Simulation summary

Task: estimate the r2SCAN result for MnTi3N4 [I4/mmm].
Answer: density 5.57 g/cc, cohesive energy 6.15 eV per atom and N(EF) 0.391 per eV per atom

Q: What does r²SCAN+rVV10 give for CsFeSbBr6 [P-1]?
A: The density is 4.29 g/cc, the energy above the lowest-energy combination of other phases is 47 meV atom⁻¹ and the cohesive energy is 2.92 eV per atom.

Q: What does r2SCAN give for Ca3Sb5AsO18 [P321]?
A: The density is 5.46 g/cc, the energy above the lowest-energy combination of other phases is 62 meV atom⁻¹ and the cohesive energy is 4.69 eV per atom.

Task: estimate the r2SCAN result for Be14C5N3 [R-3m].
Answer: density 2.52 g/cc, energy above the lowest-energy combination of other phases 143 meV atom⁻¹, cohesive energy 5.26 eV per atom and N(EF) 0.15 per eV per atom

Q: What does r2SCAN give for Cs2Ge2O3 [R-3m]?
A: The density is 4.57 g/cc, the energy above the lowest-energy combination of other phases is 114 meV atom⁻¹ and the cohesive energy is 4.00 eV per atom.

Task: estimate the r²SCAN+rVV10 result for RbAgSe4 [P212121].
Answer: density 4.99 g/cc, energy above the lowest-energy combination of other phases 0 meV atom⁻¹ and cohesive energy 2.92 eV per atom

Q: What does r²SCAN+rVV10 give for LiFeSe2 [Pna21]?
A: The density is 4.02 g/cc and the cohesive energy is 3.75 eV per atom.

Q: What does r2SCAN give for Lu6NiGa2 [Immm]?
A: The density is 9.83 g/cc, the energy above the lowest-energy combination of other phases is 18 meV atom⁻¹, the cohesive energy is 4.47 eV per atom and the N(EF) is 0.66 per eV per atom.

Q: What does r²SCAN+U give for ZnMnF6 [R-3]?
A: The density is 4.16 g/cc and the energy above the lowest-energy combination of other phases is -90 meV atom⁻¹.

Q: What does r2SCAN give for CuFeO(PO4) [C2/c]?
A: The density is 4.35 g/cc, the energy above the lowest-energy combination of other phases is 32 meV atom⁻¹ and the cohesive energy is 5.03 eV per atom.

In experiments on LuTaO4 (phase not stated), the density is 9.75 g/cm³.
Task: estimate the r2SCAN result for LuTaO4 [P21].
Answer: density 10.33 g/cc, energy above the lowest-energy combination of other phases 60 meV atom⁻¹ and cohesive energy 7.36 eV per atom

Task: estimate the r2SCAN result for ZrGe2 [Cmcm].
Answer: density 7.17 g/cc, energy above the lowest-energy combination of other phases -43 meV atom⁻¹, cohesive energy 5.10 eV per atom and N(EF) 0.26 per eV per atom

Task: estimate the r2SCAN result for Li5TaO5 [C2/m].
Answer: density 4.61 g/cc and cohesive energy 5.26 eV per atom

Task: estimate the PBE result for LaAuIn [P-62m].
Answer: density 9.64 g/cc, energy above the lowest-energy combination of other phases -47 meV atom⁻¹, cohesive energy 3.96 eV per atom and N(EF) 0.51 per eV per atom

Q: What does r2SCAN give for Cs3AgSi4 [Pmmn]?
A: The density is 3.60 g/cc, the energy above the lowest-energy combination of other phases is -19 meV atom⁻¹ and the cohesive energy is 3.09 eV per atom.

Task: estimate the r2SCAN result for Cs2CN2 [C2/m].
Answer: density 4.20 g/cc and cohesive energy 4.27 eV per atom

Task: estimate the PBE result for V2Fe4BeSi [P4/mmm].
Answer: density 7.06 g/cc, energy above the lowest-energy combination of other phases -71 meV atom⁻¹, cohesive energy 5.27 eV per atom and N(EF) 0.07 per eV per atom

Q: What does r²SCAN+rVV10 give for Cs5At4Cl [Amm2] (spin-restricted)?
A: The density is 5.30 g/cc.

Q: What does r2SCAN give for Os2NbAl [Fm-3m]?
A: The density is 13.99 g/cc, the energy above the lowest-energy combination of other phases is -197 meV atom⁻¹, the cohesive energy is 7.12 eV per atom and the N(EF) is 0.06 per eV per atom.

Q: What does r2SCAN give for Cd2Mn3O8 [C2/m]?
A: The density is 5.90 g/cc, the energy above the lowest-energy combination of other phases is -40 meV atom⁻¹ and the cohesive energy is 4.51 eV per atom.

Q: What does r2SCAN give for Sr2(BO3)(IO3) [Pm]?
A: The density is 4.59 g/cc and the cohesive energy is 4.95 eV per atom.

Task: estimate the r2SCAN result for SrLa2Si2O8 [R-3m].
Answer: density 5.47 g/cc, energy above the lowest-energy combination of other phases 55 meV atom⁻¹ and cohesive energy 6.66 eV per atom

Q: What does r²SCAN+rVV10 give for Sr5SnBr6 [C2/m]?
A: The density is 3.74 g/cc, the energy above the lowest-energy combination of other phases is 50 meV atom⁻¹ and the cohesive energy is 3.80 eV per atom.

Experimentally, MoO3 (Pnma) has a density of 4.696 g/cm³ (299 K). Experimentally, MoO3 (rhombic, Pnma) has a cohesive energy of 5.5367 eV per atom (0 K).
Task: estimate the r2SCAN result for MoO3 [P63].
Answer: density 4.89 g/cc, energy above the lowest-energy combination of other phases 52 meV atom⁻¹ and cohesive energy 5.56 eV per atom

Task: estimate the r²SCAN+rVV10 result for B2 ScPt [Pm-3m].
Answer: density 11.37 g/cc, cohesive energy 6.46 eV per atom and N(EF) 0.54 per eV per atom

Task: estimate the r2SCAN result for Cs2AgBaCl6 [Fm-3m].
Answer: density 3.48 g/cc, energy above the lowest-energy combination of other phases 100 meV atom⁻¹ and cohesive energy 3.31 eV per atom

Q: What does PBE give for MoCrB8 [P2/m]?
A: The density is 4.87 g/cc, the energy above the lowest-energy combination of other phases is 65 meV atom⁻¹, the cohesive energy is 6.27 eV per atom and the N(EF) is 0.10 per eV per atom.

Q: What does PBE give for ScNiAl4 [Cmcm]?
A: The density is 3.58 g/cc, the energy above the lowest-energy combination of other phases is 29 meV atom⁻¹, the cohesive energy is 4.27 eV per atom and the N(EF) is 0.35 per eV per atom.

Task: estimate the r2SCAN result for CsAg2F5 [I41md].
Answer: density 4.73 g/cc, energy above the lowest-energy combination of other phases 117 meV atom⁻¹ and cohesive energy 3.04 eV per atom

Q: What does r2SCAN give for Cr3O8 [P-1]?
A: The density is 3.13 g/cc and the cohesive energy is 4.80 eV per atom.

Experimentally, CuGaSe2 (I-42d) has a density of 5.56 g/cm³ (chalcopyrite) and a cohesive energy of 3.456 eV per atom (mass spectrometry).
Q: What does r²SCAN+rVV10 give for chalcopyrite CuGaSe2?
A: The density is 5.62 g/cc, the energy above the lowest-energy combination of other phases is -39 meV atom⁻¹ and the cohesive energy is 3.70 eV per atom.

Task: estimate the r2SCAN result for ScPtAs [F-43m] (spin-restricted).
Answer: density 9.08 g/cc, cohesive energy 5.45 eV per atom and N(EF) 0.00 per eV per atom